DFT results

Task: estimate the DFT (r2SCAN) result for scheelite hafnium germanate.
Answer: frequency of the highest optical mode at q = 0 neglecting LO–TO splitting 800 cm⁻¹, position of the strongest Raman peak between 120 and 400 cm⁻¹ 386 cm⁻¹, Raman scattering efficiency of the strongest peak in the 120–400 cm⁻¹ range 79.7 10⁻⁹ per cm and steradian, Raman area ratio A$_{peak}$/A$_{total}$ (strongest peak within 120–400 cm⁻¹ over full spectrum) 20 % and total Raman efficiency S$_{tot}$ in the 120–400 cm⁻¹ window without LO lines 140.7 10⁻⁹ per cm and steradian